monoclinic Sc6AsP2S3 (C2/m, no. 12) by HSE06 -> volume of the conventional unit cell 441.6 Å³, number of formula units Z 2, volume per atom 18.40 Å³
tetragonal YTiGe (P4/nmm, no. 129) by r2SCAN -> volume of the conventional unit cell (Z = 2) 126.0 Å³, volume per atom 21.00 Å³
orthorhombic In3GaNAs3 (Amm2, no. 38) by HSE06 -> volume of the conventional unit cell 377.0 Å³, number of formula units Z 2, volume per atom 23.56 Å³
half-Heusler NbIrGe (F-43m) by PBE0+SOC -> volume of the conventional unit cell (Z = 4) 212.0 Å³
rhombohedral Sc2SbAsO6 (R3m, no. 160) by r2SCAN -> volume of the conventional unit cell (hexagonal axes) 440.4 Å³, number of formula units Z 3
tetragonal Pt2CuIn (I4/mmm, no. 139) by SevenNet-l3i5 (machine-learned potential) -> volume of the conventional unit cell (8 atoms) 127.3 Å³, volume per atom 15.91 Å³
orthorhombic Ag2Cu7Al3 (Imm2, no. 44) by PET-MAD-S 1.6 (machine-learned potential) -> volume of the conventional unit cell (24 atoms) 314.4 Å³
rhombohedral Ga2NAs (R3m, no. 160) by PBE+D3(BJ) -> volume of the conventional unit cell (hexagonal axes) 204.3 Å³, number of formula units Z 3
triclinic ordered CuGaSeTe0.5S0.5 (P1, no. 1) by PBEsol -> volume of the conventional unit cell 175.1 Å³, number of atoms in the cell 8
monoclinic In3Ga5Al2As2Sb8 (Pm, no. 6) by PET-OMat-S+D3(BJ) (machine-learned potential) -> volume of the conventional unit cell 589.4 Å³, number of formula units Z 1
trigonal BaNbBiO6 (P312, no. 149) by r2SCAN0+SOC -> volume of the conventional unit cell (Z = 1) 146.5 Å³
Li10Sm2Zn3 (I4/mmm) by r2SCAN -> volume of the conventional unit cell (Z = 2) 633.0 Å³